Computed values

crystal  symmetry  method  remark  result  experiment
orthorhombic Mn4B4H  Pmm2  r²SCAN, harmonic, at constant volume  -  harmonic vibrational heat capacity at 298 K calculated with r2SCAN 145.8 J/(mol K)  -
Ta79Cu15Ti6 metallic glass (at.%)  -  r²SCAN  a learned potential made the glass; some cells are partly ordered  S_vib(300 K) 4.74 k_B per atom; zero-point energy (ZPE) 24.7 meV atom⁻¹  -
IrPdSn4  P4/mmm  r²SCAN  -  energy above the ground-state hull 0.0 meV atom⁻¹; cohesion energy 4.36 eV per atom; density of states at the Fermi level 0.31 per eV per atom; band value of the electronic specific heat coefficient 4.32 mJ/(mol K²); calculated density 9.75 g/cc; formation energy per atom including spin-orbit coupling -0.309 eV per atom  -
Sr2Bi2O5  Pnma  r²SCAN  -  isochoric molar heat capacity at 50 K 55.8 J/(mol K); isochoric molar heat capacity at 100 K 111.6 J/(mol K); isochoric molar heat capacity at 200 K 167.4 J/(mol K); isochoric molar heat capacity at 298 K 191.7 J/(mol K); isochoric molar heat capacity at 600 K 215.1 J/(mol K); isochoric molar heat capacity at 1000 K 220.5 J/(mol K)  Sr2Bi2O5 (phase not stated): heat capacity = 201.9 J/(mol K) (298.15 K)
tetragonal nickel germanide Ni8Ge  I4/mmm  r²SCAN  -  energy above the ground-state hull 35 meV atom⁻¹; cohesion energy 4.64 eV per atom; density of states at the Fermi level 0.91 per eV per atom; band value of the electronic specific heat coefficient 19.26 mJ/(mol K²); calculated density 9.29 g/cc  -
FeB-type ZrSi  -  PET-MAD, by thermodynamic integration  -  melting temperature from a universal interatomic potential 2677 K; heat of fusion by a universal potential 95.6 kJ/mol; relative volume change upon melting from a universal machine-learning interatomic potential 8.7 %  ZrSi (phase not stated): melting point = 2210 °C (high-temperature phase)
monoclinic Ca2PdGa3 intermetallic  Cm  r²SCAN, harmonic  -  upper-to-lower edge frequency ratio of the lowest phonon band gap (r2SCAN, 1 if no gap) 1; DFT-r2SCAN zero point energy 26.2 meV atom⁻¹; r2SCAN vibrational entropy at 298 K 220.8 J/(mol K)  -
Sc4PN2  Cmcm  r²SCAN  -  energy above the ground-state hull 78 meV atom⁻¹; cohesion energy 5.84 eV per atom; density of states at the Fermi level 0.40 per eV per atom; band value of the electronic specific heat coefficient 6.58 mJ/(mol K²); calculated density 3.90 g/cc  -